{"formula": "silver rhodium selenide AgRhSe₄", "sg": "P2/m, No. 10", "xc": "DFT-r2SCAN", "ε2 at 0.5 eV excluding the intraband (Drude) term": 2.9, "ε2 at 0.75 eV excluding the intraband (Drude) term": 15, "ε2 at 1 eV excluding the intraband (Drude) term": 19, "ε2 at 1.25 eV excluding the intraband (Drude) term": 23, "ε2 at 1.5 eV excluding the intraband (Drude) term": 24, "ε2 at 2 eV excluding the intraband (Drude) term": 17}
{"formula": "Sr3GaN3", "sg": "P63/m", "case": "(0001) surface, ending in Sr3GaN3 over Sr3GaN3, from the bulk band edges", "xc": "DFT-r2SCAN", "surface EA [eV]": 2.74}
{"formula": "Ba4Y2Cu5FeO14", "sg": "Cmmm", "xc": "DFT-HSE06", "calculated energy band gap [eV]": 0.09}
{"formula": "CsAgCl2", "sg": "P4/nmm", "case": "electrons", "xc": "HSE06 + SOC", "Seebeck coefficient (1e+18 cm⁻³ doping, 900 K) [μV K⁻¹]": -506, "Seebeck coefficient (1e+19 cm⁻³ doping, 900 K) [μV K⁻¹]": -310, "Seebeck coefficient (1e+20 cm⁻³ doping, 900 K) [μV K⁻¹]": -134}
{"formula": "rutile IrO₂", "case": "applied [110]–[001] shear of +4.5%", "xc": "DFT-HSE06", "average DOS within approximately ±0.2 eV of the Fermi level [states/eV per atom]": 0.381, "E_strain [meV per atom]": 8.308, "shear component of the stress tensor [GPa]": 5.648}
{"formula": "Y-Cu-Zn-Al compound Y₂Cu₃Zn₄Al", "sg": "P-4m2, No. 115", "xc": "DFT-r2SCAN", "V/N [Å³ per atom]": 17.0}
{"formula": "MnO₂F₄", "sg": "P-1, No. 2", "xc": "r²SCAN+rVV10", "ωp [eV]": 0.90, "RMS Fermi velocity [×10⁵ m/s]": 1.14, "ρλ [×10⁻¹⁶ Ω m²]": 77.4, "ħω_p,min [eV]": 0.12, "maximum plasma frequency [eV]": 1.51, "figure of merit ρλ along the optimal transport axis [×10⁻¹⁶ Ω m²]": 29.1}
{"formula": "SnZnAsP", "sg": "R3m, No. 160", "case": "T = 600 K", "xc": "DFT-r2SCAN", "frequency ω at which the normalized cumulative κL reaches 50% [cm⁻¹]": 44, "frequency ω at which the normalized cumulative κL reaches 90% [cm⁻¹]": 88}